Cd2TlCs2F7 [I4/mmm, #139]
functional: HSE06 hybrid DFT
calculated band gap: 5.75 eV

Sr2Ag5Ga5 [Pmmm]
functional: r2SCAN meta-GGA
calculated band gap: 0.00 eV

AmCuRb2Cl6 [C2/m, #12]
functional: r2SCAN+rVV10
states at the Fermi level per eV per atom of its element (Cu 3d): 0.52
states at the Fermi level per eV per atom of its element (Am 6d): 0.013
states at the Fermi level per eV per atom of its element (Am 5f): 2.35
states at the Fermi level per eV per atom of its element (Cl 3p): 0.073

Co2Na5S4Br [I4mm, #107]
functional: r2SCAN meta-GGA
Neel temperature: 142 K
mean field temperature: 490 K
Curie Weiss temperature: -489 K
magnon bandwidth: 91 meV
fastest magnon speed: 43 km/s
slowest magnon speed: 14 km/s

CaLaAg3 [Cmcm]
functional: r2SCAN meta-GGA
states at the Fermi level per eV per atom of its element (Ca 3d): 0.53
states at the Fermi level per eV per atom of its element (La 5d): 1.34
states at the Fermi level per eV per atom of its element (La 4f): 0.15
states at the Fermi level per eV per atom of its element (Ag 4d): 0.036

AuAgLa6 [I4/mmm, #139]
functional: r2SCAN meta-GGA
magnetic moment: 0.00 μB per atom

Pd9Nb2Hf [I4/mmm, #139]
functional: r2SCAN meta-GGA
electrons per atom (filled shells, Hf 5d): 2.8
band centre from the Fermi level (filled shells, Hf 5d): -3.03 eV
electrons per atom (filled shells, Nb 4d): 4.0
band centre from the Fermi level (filled shells, Nb 4d): -3.04 eV
electrons per atom (filled shells, Pd 4d): 9.2
band centre from the Fermi level (filled shells, Pd 4d): -3.39 eV

AlCuPd2 [I4/mmm, #139]
functional: r2SCAN meta-GGA
width of hyperbolic range: 0.00 eV
mean interband ε2 from 800 to 2500 nm: 14

AgPdS4 [P2/c]
functional: r2SCAN meta-GGA
plasma frequency: 2.37 eV
rms Fermi velocity: 2.56 ×10⁵ m/s
resistivity times mean free path: 24.9 ×10⁻¹⁶ Ω m²
lowest plasma frequency: 1.70 eV
highest plasma frequency: 2.90 eV
resistivity times mean free path along best axis: 18.6 ×10⁻¹⁶ Ω m²

α-Al2O3, F_O–O_i center
functional: r2SCAN meta-GGA
remark: the host may rearrange around F_O–O_i(+1); F_O–O_i(0) has rearranged away from the named sites
metastable transition level above valence band (+1/0): 2.20 eV

PaInCoS3 [Cmcm, #63]
functional: r2SCAN meta-GGA
mean Bader basin volume (Co): 12.8 Å³
mean Bader basin volume (In): 28.0 Å³
mean Bader basin volume (Pa): 18.9 Å³
mean Bader basin volume (S): 26.1 Å³

Be2GeSiN4 [I-4]
functional: r2SCAN meta-GGA
largest shear thickness coupling k2: 0.1 %
largest clamped film e31f: 0.11 C/m²
largest harvesting figure: 0.2 GPa

Cr3VB2 [Fmm2, #42], uniaxially strained by +1.6% along [001]
functional: HSE06 hybrid DFT
lowest optical phonon at the zone centre (negative if imaginary): -184.4 cm⁻¹

LuTaO4 [I41/a], Lu on Ta's site
functional: r2SCAN with HSE06 band edges
remark: further charges may be stable
unpaired electrons (charge 0): 0.00
unpaired electrons (charge -1): 1
unpaired electrons (charge -2): 0.00

ScYAl2N4 [P2/m], on the lattice of ScInAl2N4
functional: GGA-PBEsol
calculated band gap: 0.41 eV

AgLiNi4Zr4 [P4/mnc, #128]
functional: r2SCAN meta-GGA
density: 7.176 g/cm³
mean distance to the nearest neighbour: 2.656 Å
lattice constant a: 7.187 Å
lattice constant c: 6.401 Å

Cu(111)/orthorhombic perovskite-type LaScO3(100)
functional: r2SCAN+rVV10
remark: this method failed a lab check: a work of adhesion's change between two substrates
work of separation: 1.19 J/m²
work of adhesion (at most twice the metal's surface energy): 1.19 J/m²
contact angle: 111 degrees

GaAgRhIr [F-43m, #216]
functional: GGA-PBEsol
calculated band gap: 0.00 eV

Eu2VO7C [P-1, #2]
functional: r2SCAN meta-GGA
formation energy: -2.79 eV per atom

Ni3CoGe2 [P-1, #2]
functional: r2SCAN meta-GGA
volume: 12.0 Å³ per atom

AuNa5Cl4 [I4/mmm, #139]
functional: r2SCAN+rVV10
nearest neighbours (Na–Cl): 2.75 Å
nearest neighbours (Na–Au): 2.82 Å

VMnS4 [P2/m, #10]
functional: r2SCAN+rVV10
field gradient Vzz (Mn): 1.98 ×10²¹ V/m²
field gradient's asymmetry (Mn): 0.03
quadrupole coupling size (Mn): 15.8 MHz
highest NQR line (Mn): 4.74 MHz
field gradient Vzz (V): 4.34 ×10²¹ V/m²
field gradient's asymmetry (V): 0.39

NiSb2/3C-SiC(110) interface
functional: r2SCAN meta-GGA
interface energy: 2.27 J/m²

Fe2TiB4 [Immm, #71]
functional: r2SCAN+SOC
spin magnetisation: 0.89 T

PdSn on ZnO(0001)
functional: r2SCAN with HSE06 band edges
remark: this method failed its lab check
electron barrier: -0.16 eV
hole barrier: 2.66 eV

Al3MoSc2 [R-3m, #166]
functional: PET-OMat-S (machine-learned potential)
bulk modulus: 101 GPa

Mo2Te3Se [P3m1]
functional: rev-vdW-DF2
formation energy: -0.34 eV per atom

smithsonite (ZnCO3), point defect Cu_Zn
functional: r2SCAN with HSE06 band edges
emission width at 300 K (hole capture at charge -1): 0.71 eV

delafossite CuYO2 [R-3m, #166], (0001)-plane biaxial strain: +2%
functional: OFR2
electron effective mass: 0.69 electron masses

ordered Hg0.25Cd0.75Te [P-43m, #215]
functional: r2SCAN+rVV10
lattice thermal conductivity along a at 300 K by the Boltzmann equation in r2SCAN: 1.25 W/(m K)
lattice thermal conductivity along b at 300 K by the Boltzmann equation in r2SCAN: 1.25 W/(m K)
lattice thermal conductivity along c at 300 K by the Boltzmann equation in r2SCAN: 1.25 W/(m K)
free path beyond which half of the heat is carried at 300 K by the Boltzmann equation in r2SCAN: 14.0 nm
mean lattice thermal conductivity with one isotope of each element at 300 K by the Boltzmann equation in r2SCAN: 1.25 W/(m K)
share of the heat-carrying phonons' scattering that is by four-phonon collisions at 300 K by the Boltzmann equation in r2SCAN: 38.7 %

zinc-blende GaAs [F-43m, #216], point defect C_i
functional: r2SCAN with HSE06 band edges
unpaired electrons (charge +1): 1
unpaired electrons (charge 0): 2
unpaired electrons (charge -1): 1

TaCu2 [P63/mmc]
functional: HISS+SOC
volume: 13.9 Å³ per atom